Computed values

When ordered TlBr<sub>0.8</sub>Cl<sub>0.2</sub> (space group No. 71) is calculated with r2SCAN+rVV10 shifted to the HSE06 gap, the n<sub>a</sub>(589 nm) is 2.31, the refractive index for 589 nm light polarised parallel to the b-axis is 2.32 and the index of refraction along c at a wavelength of 589 nm is 2.31.

When chromium uranium iodide (CrUI<sub>6</sub>) (space group No. 12) is calculated with r2SCAN+U+rVV10 shifted to the HSE06 gap, the index of refraction along c at a wavelength of 589 nm is 1.40, the n(589 nm) for E ⊥ bc is 2.24 and the refractive index for 589 nm light polarised parallel to the b-axis is 2.28.